| formula | space group | method | result |
|---|---|---|---|
| Ag3I2Br | #187 | PET-OMAD-S (machine-learned potential) | cell volume V (Z = 1) 156.9 Å³ |
| Cs2YbCl4 | #139 | PBEsol | cell volume V (14 atoms) 481.1 Å³; volume per atom 34.37 Å³ |
| VNbO4 | #65 | PBEsol | cell volume V 129.7 Å³; number of atoms in the cell 12 |
| ZnHfNbC | #10 | r2SCAN+SOC | cell volume V 121.4 Å³; number of atoms in the cell 8 |
| ScInO3 | R-3 | PET-MAD-S 1.6 (machine-learned potential) | cell volume V (hexagonal axes, Z = 6) 366.0 Å³; volume per atom 12.20 Å³ |
| h-magnesium oxide | - | LDA | cell volume V 43.44 Å³; number of formula units Z 2; volume per atom 10.86 Å³ |
| FePt3Ga | #15 | SevenNet-0 (machine-learned potential) | cell volume V 295.5 Å³; number of formula units Z 4 |
| PbLa4Ti4O15 | #165 | r2SCAN | cell volume V (Z = 2) 590.4 Å³ |
| InGe2Te3 | #164 | PET-MAD-S 1.6 (machine-learned potential) | cell volume V (6 atoms) 167.0 Å³; volume per atom 27.83 Å³ |
| FeRuPd2 | #139 | r2SCAN | cell volume V (8 atoms) 114.3 Å³ |
| Cs3NiO2(O2) | #2 | r2SCAN+U | cell volume V 422.7 Å³; number of atoms in the cell 16; volume per atom 26.42 Å³ |
| Pd3Tl2Se2 | #166 | r2SCAN | cell volume V (hexagonal axes) 446.7 Å³; number of formula units Z 3; volume per atom 21.27 Å³ |